DFT results

crystal  symmetry  case  method  remark  result
C11H15N3OS  #2  -  r²SCAN+rVV10  -  EFG Vzz (O) -13.0 ×10²¹ V/m²; oxygen electric field gradient (EFG) asymmetry parameter 0.60; magnitude of the O quadrupole coupling constant 8.05 MHz; highest nuclear quadrupole resonance frequency of oxygen 2.28 MHz; EFG Vzz (S) -20.0 ×10²¹ V/m²; sulfur electric field gradient (EFG) asymmetry parameter 0.97
Cr2S3Se  P3m1  at 4 GPa  r²SCAN+D3(BJ)  -  mean atomic volume 15.7 Å³/atom
In4Sb3P  Cm  +2% uniaxial strain along [001], other dimensions held  PBEsol  -  softest optical mode frequency at q = 0 (negative if unstable) 28.17 cm^-1
Zn4STe3  R3m  -  r²SCAN  -  ΔHf -0.62 eV atom⁻¹
Al2In2NPAs2  Amm2  -  HSE06  -  theoretical bandgap 0.57 eV
MnFe14Si  #65  -  r²SCAN  -  density 7.66 g cm⁻³
YFeB  #129  +3% isotropic strain within the (001) plane  r²SCAN+rVV10  doubtful: it relaxed to a cell whose proportions differ from the given one's by over 8%  magnetization M 0.51 μB/atom
Ag4CdSi2S7  #9  -  r²SCAN  signs depend on the cell's orientation  linear electro-optic coefficient r23 0.60 pm/V; linear electro-optic coefficient r31 -0.58 pm/V; linear electro-optic coefficient r11 -0.58 pm/V; linear electro-optic coefficient r53 -0.50 pm/V